LuFe2O4 (Pm) by r²SCAN+U and HSE06 (remark: signs depend on the cell's orientation) → piezoelectric stress constant (e11) -3.37 C/m2, piezoelectric stress constant (e12) 1.23 C/m2, piezoelectric stress constant (e13) -1.41 C/m2, piezoelectric stress constant (e15) -0.21 C/m2, piezoelectric stress constant (e24) 0.03 C/m2, piezoelectric stress constant (e26) 0.62 C/m2
triclinic AgPd(BF4)F2 (P1, no. 1) by DFT (r2SCAN) (remark: signs depend on the cell's orientation) → piezoelectric stress constant (e11) -0.03 C/m2, piezoelectric stress constant (e12) 0.01 C/m2, piezoelectric stress constant (e13) 0.18 C/m2, piezoelectric stress constant (e14) 0.08 C/m2, piezoelectric stress constant (e15) 0.06 C/m2, piezoelectric stress constant (e16) 0.00 C/m2
trigonal BaGe4O9 (P321, no. 150) by DFT (r2SCAN) (remark: signs depend on the cell's orientation) → piezoelectric stress constant (e11) -0.11 C/m2, piezoelectric stress constant (e14) 0.03 C/m2
tetragonal MgHgS2 (P-4m2, no. 115) by DFT (r2SCAN) (remark: signs depend on the cell's orientation) → piezoelectric stress constant (e15) -0.48 C/m2, piezoelectric stress constant (e31) -0.41 C/m2